{"formula": "Mg1 Ti2 V1", "sg": "P4/mmm, No. 123", "xc": "r2SCAN", "energy above hull (E_hull) [meV per atom]": 79, "cohesive energy of the solid [eV per atom]": 3.86, "density of states at the Fermi energy [per eV per atom]": 0.63, "unenhanced Sommerfeld coefficient γ [mJ/(mol K²)]": 5.96, "D_calc [g/cm^3]": 3.99}
{"formula": "Al1 H4 K1 O14 P4", "sg": "P-1, No. 2", "xc": "r2SCAN+rVV10", "phonon entropy Sph(50 K) [J/(mol K)]": 24, "phonon entropy Sph(100 K) [J/(mol K)]": 82, "phonon entropy Sph(200 K) [J/(mol K)]": 209, "phonon entropy Sph(298 K) [J/(mol K)]": 322, "phonon entropy Sph(600 K) [J/(mol K)]": 602, "phonon entropy Sph(1000 K) [J/(mol K)]": 859}
{"formula": "Al4 Ba1 F4 O16 Sr11", "sg": "P422, No. 89", "xc": "r2SCAN", "phonon entropy Sph(50 K) [J/(mol K)]": 68, "phonon entropy Sph(100 K) [J/(mol K)]": 248, "phonon entropy Sph(200 K) [J/(mol K)]": 601, "phonon entropy Sph(298 K) [J/(mol K)]": 875, "phonon entropy Sph(600 K) [J/(mol K)]": 1433, "phonon entropy Sph(1000 K) [J/(mol K)]": 1876}
{"formula": "Al3 As2 In1 P2", "sg": "Pmm2, No. 25", "xc": "PBEsol", "minimum optical phonon frequency ω_min at the Γ point (imaginary modes negative) [1/cm]": 60.14, "coefficient of linear expansion at 300 K averaged over the three principal axes [×10⁻⁶ K⁻¹]": 3.525, "Grüneisen parameter at 300 K": 0.495, "Cp(300 K) [J/(mol K)]": 175.36, "standard entropy at 298.15 K [J/(mol K)]": 218.72}
{"formula": "chalcopyrite silver selenogallate (AgGaSe2)", "xc": "r2SCAN+rVV10, harmonic, at constant volume", "r2SCAN harmonic phonon heat capacity at 298 K [J/(mol K)]": 95.2}
{"formula": "La1 Ni1 Sn2", "sg": "Cmcm, No. 63", "xc": "r2SCAN", "phonon entropy Sph(50 K) [J/(mol K)]": 22.8, "phonon entropy Sph(100 K) [J/(mol K)]": 64.0, "phonon entropy Sph(200 K) [J/(mol K)]": 122.8, "phonon entropy Sph(298 K) [J/(mol K)]": 160.4, "phonon entropy Sph(600 K) [J/(mol K)]": 228.8, "phonon entropy Sph(1000 K) [J/(mol K)]": 279.6}
{"formula": "LiMoO2", "sg": "R-3m", "xc": "r2SCAN+U", "constant-volume heat capacity (Cv, 50 K) [J/(mol K)]": 8.8, "constant-volume heat capacity (Cv, 100 K) [J/(mol K)]": 28.4, "constant-volume heat capacity (Cv, 200 K) [J/(mol K)]": 61.2, "constant-volume heat capacity (Cv, 298 K) [J/(mol K)]": 78.0, "constant-volume heat capacity (Cv, 600 K) [J/(mol K)]": 93.6, "constant-volume heat capacity (Cv, 1000 K) [J/(mol K)]": 97.6}
{"formula": "Hf2 Ir1", "sg": "I4/mcm, No. 140", "xc": "r2SCAN", "energy above hull (E_hull) [meV per atom]": 57, "cohesive energy of the solid [eV per atom]": 7.37, "density of states at the Fermi energy [per eV per atom]": 0.86, "unenhanced Sommerfeld coefficient γ [mJ/(mol K²)]": 6.12, "D_calc [g/cm^3]": 15.33, "SOC-corrected formation energy [eV per atom]": -0.767}
{"formula": "B4 Cr3 W2", "sg": "P2_1/c, No. 14", "xc": "r2SCAN", "energy above hull (E_hull) [meV per atom]": 7, "cohesive energy of the solid [eV per atom]": 6.07, "density of states at the Fermi energy [per eV per atom]": 0.55, "unenhanced Sommerfeld coefficient γ [mJ/(mol K²)]": 11.70, "D_calc [g/cm^3]": 11, "SOC-corrected formation energy [eV per atom]": -0.378}
{"formula": "Pd1 Sc2 Si1", "sg": "Amm2, No. 38", "xc": "r2SCAN", "energy above hull (E_hull) [meV per atom]": 42, "cohesive energy of the solid [eV per atom]": 5.07, "density of states at the Fermi energy [per eV per atom]": 0.47, "unenhanced Sommerfeld coefficient γ [mJ/(mol K²)]": 4.40, "D_calc [g/cm^3]": 5.00}
{"formula": "Pr2 Re3 Si5", "sg": "P4/mnc, No. 128", "xc": "r2SCAN", "remark": "4f levels left out", "energy above hull (E_hull) [meV per atom]": 3, "density of states at the Fermi energy [per eV per atom]": 0.37, "unenhanced Sommerfeld coefficient γ [mJ/(mol K²)]": 8.8, "D_calc [g/cm^3]": 9.32, "SOC-corrected formation energy [eV per atom]": -0.563}
{"formula": "Au2 N1 Y6", "sg": "P2_1/c, No. 14", "xc": "r2SCAN", "energy above hull (E_hull) [meV per atom]": 18, "cohesive energy of the solid [eV per atom]": 4.93, "density of states at the Fermi energy [per eV per atom]": 0.71, "unenhanced Sommerfeld coefficient γ [mJ/(mol K²)]": 15.12, "D_calc [g/cm^3]": 7.04, "SOC-corrected formation energy [eV per atom]": -0.914}
{"formula": "CuPt-ordered GaAs0.5Sb0.5", "sg": "R3m, No. 160", "xc": "PBEsol", "minimum optical phonon frequency ω_min at the Γ point (imaginary modes negative) [1/cm]": 46.95, "coefficient of linear expansion at 300 K averaged over the three principal axes [×10⁻⁶ K⁻¹]": 7.148, "linear thermal expansivity normal to the c-axis at 300 K [×10⁻⁶ K⁻¹]": 7.420, "linear thermal expansion coefficient parallel to the c axis at 300 K [×10⁻⁶ K⁻¹]": 6.602, "Grüneisen parameter at 300 K": 0.818, "Cp(300 K) [J/(mol K)]": 47.48}
{"formula": "amorphous 59.6ZnO–24.2In2O3–16.1SnO2 (mol%)", "xc": "r2SCAN+rVV10", "remark": "a learned potential made the glass", "vibrational contribution to the entropy at 300 K [k_B per atom]": 2.72, "ZPE [meV per atom]": 59.9}
{"formula": "hcp gold (Au)", "measured": "Au (Fm-3m): Grüneisen parameter 3.05; Au (fcc, Fm-3m): linear thermal expansion coefficient 14.16 10⁻⁶/K (273 to 373 K), standard entropy 47.4 J/(mol K) (298.15 K); Au (phase not stated): heat capacity 25.4 J/(mol K) (293 K, listed as c_v)", "xc": "PBEsol", "minimum optical phonon frequency ω_min at the Γ point (imaginary modes negative) [1/cm]": 39.68, "coefficient of linear expansion at 300 K averaged over the three principal axes [×10⁻⁶ K⁻¹]": 14.84, "Grüneisen parameter at 300 K": 3.193, "Cp(300 K) [J/(mol K)]": 25.78, "standard entropy at 298.15 K [J/(mol K)]": 48.24}
{"formula": "Ag1 La4 Te3", "sg": "P2/c, No. 13", "xc": "r2SCAN+rVV10", "energy above hull (E_hull) [meV per atom]": 39, "cohesive energy of the solid [eV per atom]": 4.85, "density of states at the Fermi energy [per eV per atom]": 0.82, "unenhanced Sommerfeld coefficient γ [mJ/(mol K²)]": 15.52, "D_calc [g/cm^3]": 6.56, "SOC-corrected formation energy [eV per atom]": -1.400}
{"formula": "O5 Sr2 Ti2", "sg": "P4/mmm, No. 123", "xc": "r2SCAN+U", "energy above hull (E_hull) [meV per atom]": 78, "density of states at the Fermi energy [per eV per atom]": 0.15, "unenhanced Sommerfeld coefficient γ [mJ/(mol K²)]": 3.24, "D_calc [g/cm^3]": 4.94}
{"formula": "Co2 Ir2 Rh1", "sg": "Cmmm, No. 65", "xc": "r2SCAN", "energy above hull (E_hull) [meV per atom]": 60, "cohesive energy of the solid [eV per atom]": 5.78, "density of states at the Fermi energy [per eV per atom]": 1.01, "unenhanced Sommerfeld coefficient γ [mJ/(mol K²)]": 11.95, "D_calc [g/cm^3]": 15.55, "SOC-corrected formation energy [eV per atom]": 0.038}
{"formula": "Ta3CrAl2C2", "sg": "P3m1", "xc": "PBEsol+DMFT", "γ [mJ/(mol K²)]": 8.664}
{"formula": "F6 Ga2 Mn1", "sg": "C2/c, No. 15", "xc": "r2SCAN+U", "phonon entropy Sph(50 K) [J/(mol K)]": 32.4, "phonon entropy Sph(100 K) [J/(mol K)]": 87.3, "phonon entropy Sph(200 K) [J/(mol K)]": 182.7, "phonon entropy Sph(298 K) [J/(mol K)]": 253.8, "phonon entropy Sph(600 K) [J/(mol K)]": 396.9, "phonon entropy Sph(1000 K) [J/(mol K)]": 508.5}
{"formula": "Ge1 Si5 Ta2 V1", "sg": "C2, No. 5", "xc": "PBEsol+DMFT", "γ [mJ/(mol K²)]": 11.448}
{"formula": "Be2 Ca1 N2", "sg": "I4/mcm, No. 140", "xc": "PET-OMAD-S (machine-learned potential)", "minimum optical phonon frequency ω_min at the Γ point (imaginary modes negative) [1/cm]": 149.4, "coefficient of linear expansion at 300 K averaged over the three principal axes [×10⁻⁶ K⁻¹]": 10.70, "linear thermal expansivity normal to the c-axis at 300 K [×10⁻⁶ K⁻¹]": 2.437, "linear thermal expansion coefficient parallel to the c axis at 300 K [×10⁻⁶ K⁻¹]": 27.21, "Grüneisen parameter at 300 K": 1.127, "Cp(300 K) [J/(mol K)]": 78.30}
{"formula": "Ti4Mn3Ga", "sg": "Pmmm", "xc": "r2SCAN", "cohesive energy of the solid [eV per atom]": 4.13, "density of states at the Fermi energy [per eV per atom]": 0.78, "unenhanced Sommerfeld coefficient γ [mJ/(mol K²)]": 14.64, "D_calc [g/cm^3]": 6.12}
{"formula": "SbAsP2", "sg": "R3m", "xc": "r2SCAN+rVV10", "energy above hull (E_hull) [meV per atom]": 117, "cohesive energy of the solid [eV per atom]": 3.13, "density of states at the Fermi energy [per eV per atom]": 0.14, "unenhanced Sommerfeld coefficient γ [mJ/(mol K²)]": 1.32, "D_calc [g/cm^3]": 4.78, "SOC-corrected formation energy [eV per atom]": 0.114}
{"formula": "La2 Pd1 Pt3 Sn4", "sg": "P-4m2, No. 115", "xc": "r2SCAN", "energy above hull (E_hull) [meV per atom]": 2, "cohesive energy of the solid [eV per atom]": 5.17, "density of states at the Fermi energy [per eV per atom]": 0.51, "unenhanced Sommerfeld coefficient γ [mJ/(mol K²)]": 11.9, "D_calc [g/cm^3]": 10.55, "SOC-corrected formation energy [eV per atom]": -0.949}
{"formula": "Al4 Cu3 Pd1 Y2", "sg": "P-4m2, No. 115", "xc": "r2SCAN", "energy above hull (E_hull) [meV per atom]": 47, "cohesive energy of the solid [eV per atom]": 4.40, "density of states at the Fermi energy [per eV per atom]": 0.47, "unenhanced Sommerfeld coefficient γ [mJ/(mol K²)]": 11.1, "D_calc [g/cm^3]": 5.57}
{"formula": "Cu4 Hf3 Si2", "sg": "P-62m, No. 189", "xc": "r2SCAN", "phonon entropy Sph(50 K) [J/(mol K)]": 23.4, "phonon entropy Sph(100 K) [J/(mol K)]": 87.3, "phonon entropy Sph(200 K) [J/(mol K)]": 198.9, "phonon entropy Sph(298 K) [J/(mol K)]": 278.1, "phonon entropy Sph(600 K) [J/(mol K)]": 427.5, "phonon entropy Sph(1000 K) [J/(mol K)]": 540.9}
{"formula": "amorphous 79SnO2–21ZnO (mol%)", "xc": "r2SCAN+rVV10", "remark": "a learned potential made the glass", "vibrational contribution to the entropy at 300 K [k_B per atom]": 2.44, "ZPE [meV per atom]": 67.1}
{"formula": "C1 Ni6 Zn2", "sg": "P4/mmm, No. 123", "xc": "r2SCAN", "energy above hull (E_hull) [meV per atom]": 63, "cohesive energy of the solid [eV per atom]": 4.38, "density of states at the Fermi energy [per eV per atom]": 0.18, "unenhanced Sommerfeld coefficient γ [mJ/(mol K²)]": 3.87, "D_calc [g/cm^3]": 8.61}
{"formula": "Ba3MgZn3", "sg": "Cmcm", "xc": "r2SCAN", "energy above hull (E_hull) [meV per atom]": 38, "cohesive energy of the solid [eV per atom]": 1.89, "density of states at the Fermi energy [per eV per atom]": 0.70, "unenhanced Sommerfeld coefficient γ [mJ/(mol K²)]": 11.48, "D_calc [g/cm^3]": 4.51}
{"formula": "rhodium monoboride (RhB)", "sg": "P-6m2, No. 187", "xc": "r2SCAN", "standard entropy at 298.15 K [J/(mol K)]": 40.46}
{"formula": "Ge1 Pd1 Sr2", "sg": "Amm2, No. 38", "xc": "r2SCAN", "energy above hull (E_hull) [meV per atom]": 50, "cohesive energy of the solid [eV per atom]": 3.56, "density of states at the Fermi energy [per eV per atom]": 0.51, "unenhanced Sommerfeld coefficient γ [mJ/(mol K²)]": 4.80, "D_calc [g/cm^3]": 5.07}